[DFT-r2SCAN] AlSb (P42/mnm): lowest zone-centre optic mode frequency (negative when imaginary) = 15.97 cm^-1, average electronic part of the relative permittivity = 9.662, long-wavelength index of refraction (isotropic average) = 3.108 [experimental value: AlSb (zincblende, F-43m): electronic permittivity = 10.24 (from refractive index), refractive index = 3.4 (300 K)]